## CoRhSb6 (C2/m), 121Sb Mössbauer spectrum
r²SCAN results
site-averaged isomer shift δ_IS (rel. to InSb): -0.57 mm/s

## Sb2S3 (C2/m), 121Sb Mössbauer spectrum
r²SCAN+rVV10 results
site-averaged isomer shift δ_IS (rel. to InSb): -5.85 mm/s

## Ni12CuSb3 (No. 123), Mössbauer signal from 121Sb nuclei
r²SCAN results
site-averaged isomer shift δ_IS (rel. to InSb): 2.96 mm/s

## Mn3InSb5 (No. 191), Mössbauer signal from 121Sb nuclei
r²SCAN results
site-averaged isomer shift δ_IS (rel. to InSb): -1.88 mm/s

## Sc4Sb2AsSe (No. 10), Mössbauer signal from 121Sb nuclei
r²SCAN results
site-averaged isomer shift δ_IS (rel. to InSb): 1.39 mm/s

## Zr2ZnSb3 (P-4m2), 121Sb Mössbauer spectrum
r²SCAN results
site-averaged isomer shift δ_IS (rel. to InSb): 0.62 mm/s

## CoRuSb4 (P2/m), 121Sb Mössbauer spectrum
r²SCAN results
site-averaged isomer shift δ_IS (rel. to InSb): -0.21 mm/s

## La2Pd4Sb3P (No. 115), Mössbauer signal from 121Sb nuclei
r²SCAN results
site-averaged isomer shift δ_IS (rel. to InSb): 1.23 mm/s